First-principles data

compound  space group  case  functional  coefficient of the T-linear term in the electronic heat capacity [mJ/(mol K²)]
Ru2CoAl2 intermetallic  #139  (101)-oriented surface, 9.0 Å thick film  PBEsol+DMFT  71.35
TiCuPt3Al intermetallic  #38  -  PBEsol+DMFT  9.090
Pd3PtNi6 intermetallic  #6  ordering with Pm symmetry, 54% of pairs unlike  PBEsol+DMFT  186.9
niobium chromium nitride (NbCrN)  #129  uniaxial strain ∥ [110]: +0.5%  PBEsol+DMFT  3.129
Nb2B3  Cmcm  -  PBEsol+DMFT  3.505
vanadium molybdenum tantalum oxide (VMoTaO6)  #113  -  PBEsol+DMFT  8.190
B2 CoAl  Pm-3m  -  PBEsol+DMFT  2.090
LaCoSn6  P4/mmm  at 0.5 GPa  PBEsol+DMFT  18.832
TaNb2SiC4  #156  -  PBEsol+DMFT  10.216
ordered Zr0.5Ti0.5MnCo  #7  -  PBEsol+DMFT  16.248
iron nickel phosphide (FeNiP)  #189  strained +5.4% in shear between [11-20] and [0001]  PBEsol+DMFT  33.66
LaCoSiP  P4/nmm  on the lattice of LaIrSiP  PBEsol+DMFT  12.120
Co6InGa3Al2 intermetallic  #8  -  PBEsol+DMFT  24.46
Hf2IrRh  Fm-3m  -  PBEsol+DMFT  8.284
platinum nickel phosphide (Pt6Ni5P)  #71  -  PBEsol+DMFT  100.20
TaAu2Pd intermetallic  #59  -  PBEsol+DMFT  5.020